monoclinic PdNiPt2Ge4 in #6, superlattice, 2/2 stacking | DFT-PBE | average bond length from Pd to its 10 closest atoms 2.741 Å | average bond length from Ni to its 10 closest atoms 2.665 Å